Simulation summary

K2GeTeS2 (C2/m) | r2SCAN+rVV10 | unit cell volume 734.4 Å³ | number of atoms in the cell 24
W3MoS4Se4 (Pm) | rev-vdW-DF2 | unit cell volume 231.2 Å³ | number of formula units Z 1
PdRhRuTa (#47) | DFT (r2SCAN) | unit cell volume (Z = 1) 58.56 Å³
Bi4CsGaTi3 (#191) | r2SCAN+rVV10 | unit cell volume (Z = 1) 267.1 Å³ | volume per atom 29.68 Å³
B1 BaSe | r2SCAN+rVV10 | unit cell volume 288.6 Å³ | number of formula units Z 4
Li13W15N28 (C2/m) | DFT (r2SCAN) | unit cell volume (Z = 2) 1064 Å³
AgNiSn2 (#164) | PET-OMAD-S (machine-learned potential) | unit cell volume 77.28 Å³ | number of formula units Z 1
B4N2ScTi3 (#166) | DFT-PBE | unit cell volume (hexagonal axes) 279.0 Å³ | number of formula units Z 3
AuN12Ta11 (#155) | DFT (r2SCAN) | unit cell volume (hexagonal axes) 787.0 Å³ | number of atoms in the cell 72
CuNb4Se6Te2 (#12) | r2SCAN+rVV10 | unit cell volume (Z = 2) 573.3 Å³ | volume per atom 22.05 Å³
HfNaO6ScTi (#216) | MACE-MPA-0 (machine-learned potential) | unit cell volume (Z = 4) 495.8 Å³
Tl2(IO3)3 (P-1) | r2SCAN+rVV10 | unit cell volume 474.0 Å³ | number of formula units Z 2
AgMgScSe3 (#160) | DFT (r2SCAN) | unit cell volume (hexagonal axes) 419.6 Å³ | number of atoms in the cell 18
rock-salt ScAs (Fm-3m) | DFT-PBE | unit cell volume (8 atoms) 165.6 Å³
BFe2O12P3 (#176) | r2SCAN0 | unit cell volume 410.8 Å³ | number of atoms in the cell 36 | volume per atom 11.41 Å³
GaIr (#166) | optB88-vdW | unit cell volume (hexagonal axes) 88.75 Å³ | number of formula units Z 3 | volume per atom 14.79 Å³